First-principles data

Task: estimate the PET-MAD-S 1.6 (machine-learned potential) result for CdHgS2 (C2).
Answer: cell volume (24 atoms) 547.0 Å³ and volume per atom 22.79 Å³

Q: What does PBEsol give for the zirconium palladium silicide Zr3Pd4Si2 (P-62m)?
A: The unit cell volume (Z = 1) is 149.1 Å³.

Task: estimate the PBE+D3(BJ) result for Ga4Te2SeS (Cm).
Answer: cell volume 424.2 Å³ and number of formula units Z 2

Q: What does r2SCAN+U give for the strontium iron oxide SrFe2O4 (F-43m)?
A: The cell volume (Z = 4) is 586.3 Å³.